With DFT-r2SCAN, we obtain for In2Zr2Hf3 (C2/m) a volume-specific absorption cross-section σ_abs/V of a small sphere in H₂O (400–700 nm) of 15 μm²/μm³ and a volume-specific absorption cross-section σ_abs/V of a small sphere in H₂O (700–1350 nm) of 4.9 μm²/μm³. With DFT-r2SCAN, we obtain for AlY2LaN (P4/mmm) a volume-specific absorption cross-section σ_abs/V of a small sphere in H₂O (400–700 nm) of 19 μm²/μm³ and a volume-specific absorption cross-section σ_abs/V of a small sphere in H₂O (700–1350 nm) of 3.3 μm²/μm³.